Simulation summary

According to CHGNet 0.3.0 (machine-learned potential), CoZn (P-6m2) has a unit cell volume of 24.74 Å³ and a number of formula units Z of 1.

At the DFT (LDA) level, Sn2Pb4C3Ge3 (P3m1) shows a unit cell volume (Z = 1) of 271.8 Å³ and a volume per atom of 22.65 Å³.

At the optPBE-vdW level, B2Al3N3P2 (R3m) shows a unit cell volume (hexagonal axes) of 349.7 Å³ and a number of formula units Z of 3.

At the PET-OMat-S (machine-learned potential) level, CoCu2Ni (Cmmm) shows a unit cell volume of 90.36 Å³, a number of formula units Z of 2 and a volume per atom of 11.30 Å³.

At the DFT (r2SCAN) level, Cs2SrSn4 (C2/m) shows a unit cell volume (28 atoms) of 1260 Å³.

At the PET-OMat-S (machine-learned potential) level, AgCuI2 (I4/mcm) shows a unit cell volume of 437.2 Å³, a number of formula units Z of 4 and a volume per atom of 27.32 Å³.

According to DFT (r2SCAN), Cs3SrSiS4I (C2/c) has a unit cell volume of 2857 Å³ and a number of atoms in the cell of 80.

At the DFT (r2SCAN) level, AuGa (Pnma) shows a unit cell volume of 141.9 Å³ and a number of atoms in the cell of 8.

At the DFT-PBE level, Si2GeO6 (C222) shows a unit cell volume (Z = 2) of 266.8 Å³.

According to PET-OMat-S (machine-learned potential), CuAgGa4As2Te4 (C222) has a unit cell volume of 667.6 Å³ and a number of formula units Z of 2.

At the r²SCAN+D3(BJ)-ATM level, K2InF5 (P4/mmm) shows a unit cell volume (8 atoms) of 152.2 Å³.

According to MACE-MPA-0 (machine-learned potential), FeSn4 (P4/mcc) has a unit cell volume (10 atoms) of 234.6 Å³ and a volume per atom of 23.46 Å³.

At the r²SCAN+rVV10 level, HfTi3Ge7TcF32 (Cm) shows a unit cell volume (Z = 2) of 1285 Å³.

According to DFT (r2SCAN), KCu3S2 (P-3m1) has a unit cell volume of 139.7 Å³, a number of atoms in the cell of 6 and a volume per atom of 23.28 Å³.

According to DFT-PBEsol, MgHg3S2Te2 (R3m) has a unit cell volume (hexagonal axes) of 695.1 Å³ and a number of atoms in the cell of 24.

According to DFT-PBEsol, NiAu5 (Cmmm) has a unit cell volume (12 atoms) of 191.4 Å³ and a volume per atom of 15.95 Å³.

According to r²SCAN+rVV10, InBi3 (R-3m) has a unit cell volume (hexagonal axes, Z = 6) of 780.7 Å³.

According to DFT (r2SCAN), Ba4Au2SbP (P2/m) has a unit cell volume of 312.1 Å³ and a number of formula units Z of 1.

According to SevenNet-l3i5 (machine-learned potential), Pb2HfSnO6 (R3m) has a unit cell volume (hexagonal axes, Z = 3) of 434.3 Å³.

According to DFT (r2SCAN), ε-Ti2N (P4_2/mnm) has a unit cell volume of 73.97 Å³ and a number of atoms in the cell of 6.

At the DFT (LDA) level, Cs2AgAlBr6 (Fm-3m) shows a unit cell volume of 1148 Å³ and a number of formula units Z of 4.

According to optB88-vdW, Ni2STe (Cm) has a unit cell volume of 142.8 Å³ and a number of formula units Z of 2.

At the PET-MAD-S 1.6 (machine-learned potential) level, Ba2MgHgAs4 (I-4m2) shows a unit cell volume of 431.4 Å³ and a number of formula units Z of 2.

At the MACE-MPA-0 (machine-learned potential) level, Zn3InGaO6 (R3m) shows a unit cell volume (hexagonal axes, 33 atoms) of 406.9 Å³.

At the r²SCAN+rVV10 level, YTeCl (Pmmn) shows a unit cell volume (Z = 2) of 197.5 Å³.

At the PET-OMat-S (machine-learned potential) level, Hf2ZrCrN2 (Amm2) shows a unit cell volume of 171.1 Å³ and a number of atoms in the cell of 12.

At the DFT-PBEsol level, HfZrC2 (P4/mmm) shows a unit cell volume of 49.89 Å³, a number of atoms in the cell of 4 and a volume per atom of 12.47 Å³.

According to DFT-PBE, AlGaP2 (P-4m2) has a unit cell volume of 83.53 Å³ and a number of formula units Z of 1.

At the DFT (r2SCAN) level, Rb2Cd2TeO6 (C2/m) shows a unit cell volume (Z = 2) of 367.8 Å³.

At the r²SCAN+rVV10 level, Cs2BeO2 (P21/c) shows a unit cell volume of 424.2 Å³ and a number of atoms in the cell of 20.

According to DFT (r2SCAN), MnCo5Ga4 (R-3m) has a unit cell volume (hexagonal axes) of 350.4 Å³ and a number of atoms in the cell of 30.

According to DFT-PBE, B19 MoPt has a unit cell volume of 61.53 Å³, a number of formula units Z of 2 and a volume per atom of 15.38 Å³.